Compound & Space group & System & Theory & Remark & Result \\
\hline
AsClSe & P2$_{1}$/m, No. 11 & - & DFT (LDA) & - & VRH shear modulus G 16.83 GPa; polycrystalline Young's modulus (Hill) 42.80 GPa; median of the optical transition energies 3.694 eV; ν$_{H}$ 0.272; hole conductivity effective mass (directional harmonic mean) 1.469 m_e \\
CaRh$_{2}$ & Fd$\bar{3}$m, No. 227 & - & MACE-MPA-0 (machine-learned potential) & without LO-TO splitting & highest phonon wavenumber at q = 0 (without LO–TO splitting) 239 1/cm \\
LiMgSb & P6$_{3}$mc, No. 186 & - & DFT (PBEsol) & - & CBM effective mass 0.29 m_e \\
Cs2Pb2Po(CO3)F2 & P3m1 & - & DFT (r2SCAN) & - & density 6.07 g/cm^3; energy above the convex hull of competing phases 28 meV per atom; cohesive energy of the solid 4.23 eV atom⁻¹ \\
ErUC2 & R-3m & - & DFT (r2SCAN) & - & bulk modulus K 149 GPa \\
OPbYb$_{3}$ & Pm$\bar{3}$m, No. 221 & holes in the valence band & r2SCAN+SOC & The undoped crystal's own electrons and holes change the coefficient by 10 μV/K or more up to 10²¹ per cm³ at 300 K, up to 10²¹ at 600 K and up to 10²¹ at 900 K, and the second set's often at heavier doping and lower temperature too. Those values, of which some even have their sign reversed, hang on the overlap, and on giving electrons and holes the same relaxation time. r2SCAN can close a real gap; The holes are so heavy that they may hop rather than move in bands, which the calculation assumes & Seebeck coefficient at 600 K and a carrier concentration of 1e+18 cm⁻³ -82 μV K⁻¹; Seebeck coefficient at 600 K and a carrier concentration of 1e+19 cm⁻³ -82 μV K⁻¹; Seebeck coefficient at 600 K and a carrier concentration of 1e+20 cm⁻³ -83 μV K⁻¹; Seebeck coefficient at 600 K and a carrier concentration of 1e+21 cm⁻³ -87 μV K⁻¹ \\
CoN & F-43m & (110) surface, ending in half a plane of CoN over CoN & DFT (r2SCAN) & - & mean in-plane tensile surface stress 2.0 N/m \\
BiLaO$_{2}$S & P2$_{1}$/m, No. 11 & - & r2SCAN+SOC & - & energy separation of the spin-split valence bands 0.00 meV; valence-band spin-splitting coefficient α 0.00 eV Å; conduction band spin-splitting energy 0.00 meV; spin-splitting parameter α of the conduction band 0.00 eV Å \\
BaLaAuSi3 & Fmmm & - & DFT (r2SCAN) & - & mean atoms-in-molecules (AIM) basin volume for Ba 25.4 Å³; mean atoms-in-molecules (AIM) basin volume for La 24.3 Å³; mean atoms-in-molecules (AIM) basin volume for Au 28.2 Å³; mean atoms-in-molecules (AIM) basin volume for Si 22.3 Å³ \\
HfAgSi & P-6m2 & - & DFT (r2SCAN) & - & E$_{form}$ -0.2 eV atom⁻¹ \\
Tl3La3US8 & R-3m & - & r2SCAN+rVV10 & - & net magnetization 0.0 μB/atom \\
ClF$_{6}$NbO$_{2}$ & Pmmn, No. 59 & - & r2SCAN+rVV10 & - & distance between the nearest chlorine and oxygen atoms 1.41 Å; distance between the nearest niobium and fluorine atoms 1.87 Å \\
Ba$_{2}$NiPdSb$_{2}$ & P$\bar{6}$m2, No. 187 & - & MACE-MPA-0 (machine-learned potential) & - & bulk modulus K 49 GPa \\
tavorite FeHLiO$_{5}$P & - & T/K = 600 & r2SCAN+U & - & a-axis phonon thermal conductivity κ$_{ph}$ 3.0 W/(m K); phonon thermal conductivity along b 3.3 W/(m K); lattice thermal conductivity along the c axis 2.8 W/(m K) \\
As$_{2}$BaHfO$_{8}$ & C2/m, No. 12 & - & G0W0+BSE & - & E$_{b}$ (lowest direct exciton) 1.496 eV; lowest bright exciton energy 5.823 eV; real part of the complex refractive index at 589 nm with excitonic effects 1.742 \\
CuGaMgRu & F$\bar{4}$3m, No. 216 & - & DFT (r2SCAN) & - & distance between the nearest magnesium and copper atoms 2.61 Å; distance between the nearest magnesium and ruthenium atoms 2.61 Å; distance between the nearest ruthenium and gallium atoms 2.61 Å \\
Cl$_{2}$F$_{2}$La$_{2}$Se & R$\bar{3}$m, No. 166 & [1$\bar{1}$00] axis strained uniaxially by -1.2% & PET-MAD-S 1.6+D3(BJ) (machine-learned potential) & without LO-TO splitting & highest phonon wavenumber at q = 0 (without LO–TO splitting) 317 1/cm \\
F$_{4}$Nb & I4/mmm, No. 139 & - & r2SCAN+rVV10 & - & percent a-axis strain at 1% volumetric strain 0.10; Δc/c (%) per 1% ΔV/V 0.81 \\
clinopyroxene MgGeO3 & C2/c & (001) surface, ending in O over 2 O & DFT (r2SCAN) & - & E$_{SS}$ − E$_{V}$ (filled surface states) 0.55 eV; mean in-plane tensile surface stress 1.7 N/m \\
CrO$_{6}$Rh$_{2}$ & P$\bar{3}$1m, No. 162 & - & DFT (r2SCAN) & - & N(E$_{F}$) 0.35 per eV per atom \\
KTlO & C2/m & electrons & HSE06+SOC & - & Seebeck coefficient at 900 K and a carrier concentration of 1e+18 cm⁻³ -585 μV K⁻¹; Seebeck coefficient at 900 K and a carrier concentration of 1e+19 cm⁻³ -388 μV K⁻¹; Seebeck coefficient at 900 K and a carrier concentration of 1e+20 cm⁻³ -199 μV K⁻¹; Seebeck coefficient at 900 K and a carrier concentration of 1e+21 cm⁻³ -62 μV K⁻¹ \\
IrAg2CuAl4 & P3m1 & -1.6% uniaxial strain along [11-20] & DFT (PBEsol) & - & lowest zone-centre optic mode frequency (negative when imaginary) 43.38 1/cm \\
Cu$_{2}$Zn$_{20}$Zr & Fd$\bar{3}$m, No. 227 & - & DFT (r2SCAN) & - & bulk modulus K 105 GPa \\
Au$_{2}$Pd$_{4}$Pt$_{3}$ & C2/m, No. 12 & - & DFT (r2SCAN) & - & Pd-site μ$_{spin}$ magnitude (incl. SOC) 0.00 μ_B; Pt-site μ$_{spin}$ magnitude (incl. SOC) 0.00 μ_B; total spin mag. moment incl. SO coupling 0.00 μB per formula unit \\